First-principles data

At the r²SCAN level, Ta6O (C2/m) shows a second-order elastic constant C44 of 91.1 GPa, a second-order elastic constant C55 of 84.0 GPa, a second-order elastic constant C66 of 92.2 GPa, a second-order elastic constant C15 of -13.4 GPa, a second-order elastic constant C25 of -8.5 GPa and a second-order elastic constant C35 of -10.7 GPa.
According to r²SCAN+rVV10, SrNi4Bi12 (Im-3) has an electronic DOS at the Fermi energy of 0.52 per eV per atom.
At the r²SCAN level, CuZn8Ta15N32 (C2) shows a theoretical band gap of 0.21 eV.
According to HSE06+SOC, free holes in PbC10N2H8Br2 (C2/m) has a 900 K Seebeck coefficient when doped to 1e+18 carriers per cubic centimeter of 753 μV K⁻¹, a 900 K Seebeck coefficient when doped to 1e+19 carriers per cubic centimeter of 555 μV K⁻¹, a 900 K Seebeck coefficient when doped to 1e+20 carriers per cubic centimeter of 356 μV K⁻¹ and a 900 K Seebeck coefficient when doped to 1e+21 carriers per cubic centimeter of 150 μV K⁻¹.